DFT results

When a Ba monovacancy in BaZn2(PO4)2 in No. 14 is calculated with r²SCAN with HSE06 band edges (remark: further charges may be stable), the number of unpaired spins in charge state -1 is 1 and the number of unpaired spins in charge state -2 is 0.00. When Ag8In3Sn in No. 160 is calculated with LDA (remark: doubtful: it includes the strain energy of another functional's geometry), the formation energy from the elements is 0.0 eV per atom. We ran HSE06 + SOC on Ge3As2Se6 in No. 166 and found that its S (undoped, τ ∝ 1/DOS, 300 K) is 343 uV/K, its S (undoped, τ ∝ 1/DOS, 600 K) is 225 uV/K and its S (undoped, τ ∝ 1/DOS, 900 K) is 126 uV/K. We ran r2SCAN on K2TlPuO6 in No. 225 and found that its DOS effective mass md* of the conduction band is 2.0 m_e, its Nc at room temperature is 6.9e+19 cm^-3, its ΔE to next CB (same spin) is 0.21 eV, its effective mass of a hole (m*h) is 1.6 m_e, its density of states effective mass of holes is 3.6 m_e and its Nv at room temperature is 1.7e+20 cm^-3. We ran HSE06 on interstitial H in Cd2OSe in No. 122 and found that its charge-state transition level (0/+1) referenced to the VBM is 0.84 eV and its charge-state transition level (0/+1) under the CBM is 0.00 eV. We ran r2SCAN on a neutral monovacancy in α-Nd (site 2a at 0 0 0, Nd-rich) and found that its formation energy of the unrelaxed defect is 1.81 eV. We ran MS1 on C8H10N2O6 in P1 and found that its calculated lowest direct band-gap energy E_dir is 3.453 eV. When RbGeF2Cl in No. 11 is calculated with PET-MAD-S 1.6 (machine-learned potential), the bulk modulus K is 12 GPa. We ran r²SCAN+rVV10 on Ba2CeMg2Bi4 in No. 12 and found that its formation energy from the elements is -0.9 eV per atom. When melt-quenched amorphous ZrO2-doped SiO2 (5 mol% ZrO2) is calculated with r²SCAN+rVV10 (remark: a learned potential made the glass; this method failed its lab check; its conductivities tend to be low), the Allen–Feldman thermal conductivity κAF at T = 600 K is 1.07 W/mK. We ran r²SCAN+rVV10 on K2HgZnAs2 in P-6m2 and found that its formation energy from the elements is -0.5 eV per atom. We ran PET-MAD-S 1.6 (machine-learned potential) on ZrMo7 in P4/mmm and found that its atomic volume is 16 Å³/atom. When C10H8Br2Cl2N2Pd in P-1 (at 0.5 GPa) is calculated with rVV10 (remark: without LO-TO splitting), the highest optical phonon frequency at Γ is 3143 cm⁻¹. We ran r2SCAN on GeB3 in No. 74 and found that its DOS effective mass md* of the conduction band is 1.6 m_e, its Nc at room temperature is 4.9e+19 cm^-3, its energy distance from the lowest conduction band to the next is 0.41 eV, its effective mass of a hole (m*h) is 0.95 m_e, its density of states effective mass of holes is 2.1 m_e and its Nv at room temperature is 7.4e+19 cm^-3. When AlNb2C2 in Immm (on the lattice of ZrNb2C2) is calculated with HSEsol+SOC, the calculated band gap Eg is 0.0 eV. When Th2S5 in Pbcn is calculated with HSE06, the high-frequency dielectric constant ε∞ is 9.26, the refractive index is 3.04, the birefringence is 0.447, the reflectance R (hν < Eg) is 0.255 and the αel is 26.3 Å³ per formula unit.